Within DFT-PBE, Sb2Ga3As5 [Cm] (remark: doubtful: the cells may differ in a second way, such as a distortion that only some of them made, so their differences needn't come from the stated change) is found to have a unit cell volume (Z = 2) of 519.2 Å³.